DFT results

Q: What does PBEsol+DMFT at 600 K with a fixed double counting give for Mn2Se3 (C2/m)?
A: The percentage of magnetic-ion-derived states at the poorer edge of the DMFT gap E_g, reported as 0 if E_g is zero or set by a wide band is 0.00 %.

Task: estimate the r2SCAN+rVV10 result for Ba2IrGa (R3m) (remark: metallic, and in good metals electrons carry most of the heat).
Answer: B/G ratio 4.80, longitudinal elastic wave velocity (v_l) 2.08 km/s, transverse sound velocity 0.84 km/s, average elastic wave velocity v_m 0.95 km/s, T_D 86 K and minimum phonon thermal conductivity 0.19 W/m-K

Task: estimate the r2SCAN+rVV10 result for RbTlCaCl6 (P312).
Answer: ΔH_f -1.87 eV atom⁻¹

Q: What does PBEsol give for W2Mo4RuAg (Pmmm)?
A: The ΔH_f is 0.25 eV atom⁻¹.

Q: What does PBEsol give for NiCu2Sn2 (P-6m2) (on the lattice of PdCu2Sn2) (remark: without LO-TO splitting)?
A: The top zone-centre optical mode is 199 1/cm.

Q: What does HSE06 give for HfZr3Zn4 (Im-3m)?
A: The cell volume per atom is 18.4 Å3/atom.

Q: What does r2SCAN with HSE06 band edges give for CoSi2 on Si(111), with segregated B (remark: this method failed its lab check)?
A: The n-type Schottky barrier is 0.98 eV and the p-type Schottky barrier is 0.14 eV.

Q: What does r2SCAN give for hcp Ru (P63/mmc)?
A: The phonon frequency ω of the mode with the highest Raman intensity is 198 1/cm.

Q: What does r2SCAN+rVV10 give for Sn2P2Se6 (Pc)?
A: The valence-band separation E_v1 − E_v2 is 0.00 eV.

Q: What does r2SCAN give for Ta4Mo3Cr (P4/mmm)?
A: The size of the spin moment per chromium atom with spin-orbit interaction included is 1.01 Bohr magnetons and the total spin magnetic moment with spin-orbit coupling is 0.63 μB per formula unit.

Q: What does r2SCAN with HSE06 band edges give for a N antisite on the Si site (N_Si) in SrSi7N10 (Pc) (Wyckoff site 2a, x = 0.65, y = 0.38, z = 0.28) (remark: further charges may be stable)?
A: The emission linewidth at 300 K for electron capture by the 0 charge state is 0.66 eV.

Task: estimate the r2SCAN result for CdZn3S4 (P-43m) (T/K = 300).
Answer: frequency at which the normalised accumulated lattice thermal conductivity reaches 50% 40 1/cm and frequency at which the normalised accumulated lattice thermal conductivity reaches 90% 90 1/cm

Q: What does r2SCAN give for Ti3Fe4P4 (Immm)?
A: The ρλ along the worst axis is 37.7 ×10⁻¹⁶ Ω m².

Task: estimate the r2SCAN result for YFe2SiC (Cmcm).
Answer: EFG tensor eigenvalue V_zz for C -2.30 ×10²¹ V/m² and η of the EFG at C 0.33

Task: estimate the r2SCAN result for Ca2Pt2GaGe3 (Cm).
Answer: orbital-resolved DOS at E_F for Ca 3d (eV⁻¹ per Ca atom) 0.25, orbital-resolved DOS at E_F for Pt 5d (eV⁻¹ per Pt atom) 0.23, orbital-resolved DOS at E_F for Ga 4s (eV⁻¹ per Ga atom) 0.11, orbital-resolved DOS at E_F for Ga 4p (eV⁻¹ per Ga atom) 0.28, orbital-resolved DOS at E_F for Ge 4s (eV⁻¹ per Ge atom) 0.079 and orbital-resolved DOS at E_F for Ge 4p (eV⁻¹ per Ge atom) 0.32

Q: What does r2SCAN+rVV10 with HSE06 band edges give for the ZnS(110) (F-43m)/BAsO4(100) (I-4) heterointerface?
A: The valence band offset ΔE_v (positive if lower in BAsO4) is 3.87 eV and the conduction band offset ΔE_c (positive if lower in BAsO4) is 0.533 eV.

Q: What does r2SCAN+U give for Ba4Cu3TiO9 (Pm-3n)?
A: The calculated electronic band gap is 1.22 eV.

Q: What does r2SCAN + SOC give for KLiZnO2 (C2/m)?
A: The valence-band spin splitting is 0.00 meV, the spin-splitting parameter α of the valence band is 0.00 eV Å, the SOC-induced conduction-band spin splitting is 0.00 meV and the SOC-induced spin-splitting parameter α (conduction band) is 0.00 eV Å.

Task: estimate the r2SCAN result for Mg3Ir3Cu2B (P-62m).
Answer: EFG tensor eigenvalue V_zz for Mg -0.23 ×10²¹ V/m², Mg quadrupolar coupling constant C_Q (absolute value) 1.11 MHz, highest Mg NQR frequency 0.325 MHz, EFG tensor eigenvalue V_zz for Cu 4.50 ×10²¹ V/m² and η of the EFG at Cu 0.00

Q: What does r2SCAN give for Ti4AuSi4 (C2/m)?
A: The d_NN(Si–Si) is 2.33 Å, the d_NN(Au–Si) is 2.44 Å and the d_NN(Ti–Si) is 2.54 Å.

Task: estimate the r2SCAN+rVV10 result for YCu5(10-10) (P6/mmm) deposited on SrTiO3(100) (Pm-3m) (remark: this method failed a lab check: work of separation).
Answer: work of separation per unit area 2.36 J m-2

Task: estimate the HSE06 result for BaPtCu4 (P-6m2).
Answer: cell volume per atom 17.7 Å3/atom

Task: estimate the r2SCAN result for Fe2CoRh6 (Fmmm).
Answer: free-carrier plasma frequency 4.35 eV, root mean square (RMS) electron velocity on the Fermi surface 2.89 ×10⁵ m/s, resistivity–mean free path product (ρλ) 8.64 ×10⁻¹⁶ Ω m², min. plasma freq. 2.82 eV, ħω_p (max) 5.18 eV and best-axis ρλ 6.42 ×10⁻¹⁶ Ω m²

Q: What does r2SCAN give for Co3Al2Si(001) (P4/mmm) (top layer Co, then Si)?
A: The workfunction is 4.38 eV.

Q: What does DD-r2SCANH give for MgZn2F6 (P-31m)?
A: The calculated E_g (direct) is 10.66 eV.

Q: What does r2SCAN+rVV10 give for AgIn24As7Se48 (P1)?
A: The bulk modulus K is 27 GPa.

Q: What does r2SCAN+rVV10 give for Nb2B3(111) (Cmcm) deposited on In2Ge2O7(111) (C2/m)?
A: The minimum atom–atom distance between film and substrate is 1.43 Å and the interfacial dipole is -0.55 eV.

Task: estimate the HSE06 result for InAlO2 (R-3m).
Answer: calculated electronic band gap 0.00 eV

Q: What does r2SCAN give for UGeSe (I4/mmm)?
A: The wavelength of the dip in reflectivity is 480 nm and the dip reflectivity R_dip is 32 %.

Task: estimate the HSE06 + SOC result for La2Ti2O5Se2 (C2/m).
Answer: intrinsic Seebeck coefficient at 900 K with DOS scattering 596 μV K⁻¹

Task: estimate the r2SCAN with HSE06 band edges result for H at an interstitial site (H_i) in tetragonal Sr2MgMoO6 (at the defect's most favorable μ limit) (remark: further charges may be stable).
Answer: formation energy at the VBM for charge state +1 -1.64 eV and formation energy at the VBM for charge state 0 1.25 eV

Task: estimate the r2SCAN+rVV10 result for Cs8CmO6 (P-1).
Answer: calculated electronic band gap 0.74 eV